First-principles data

| crystal | space group | system | method | remark | result |
|---|---|---|---|---|---|
| La2PdI2 | R-3m | - | r²SCAN+rVV10 | - | calculated band gap with SOC 0.00 eV |
| trigonal Al1 As1 Se1 Si1 | P3m1 | - | r²SCAN+rVV10 | - | principal EFG component V_zz at the Al site -3.19 ×10²¹ V/m²; electric field gradient asymmetry η at the aluminum nucleus 0.00; magnitude of e²qQ/h at the Al site 11.3 MHz; max. NQR freq. (Al) 3.39 MHz; principal EFG component V_zz at the Si site -3.41 ×10²¹ V/m²; electric field gradient asymmetry η at the silicon nucleus 0.00 |
| monoclinic La3 O24 Y13 | C2 | - | r²SCAN | - | phonon frequency ω of the mode with the highest Raman intensity 352 1/cm; percent area of the most intense Raman band 17; absolute Raman efficiency of the dominant peak 44 ×10⁻⁹ per cm per sr; Raman scattering efficiency dS/dΩ summed over all modes 270 ×10⁻⁹ per cm per sr; average electronic permittivity ε_el 3.82 |
| c-trizirconium tetranitride | - | Sm at the Zr position (SmZr) | HSE06 | 4f levels left out | (0/−) CTL above the VBM 0.00 eV; (0/−) CTL below the CBM 1.56 eV |